Calculated properties

## W$_{2}$CrB$_{2}$ (tungsten chromium boride) (P4/mbm)
r2SCAN meta-GGA results
G: 216 GPa
Young's modulus (Y): 531 GPa
negative ratio of transverse to axial strain: 0.23
mass per unit volume: 13.9 g/cc
bulk modulus: 329 GPa
universal anisotropy: 0.12

## C$_{2}$H$_{6}$N$_{4}$Se$_{2}$ (P2$_{1}$/c)
BEEF-vdW results
directionally averaged hole effective mass (harmonic mean): 1.970 m₀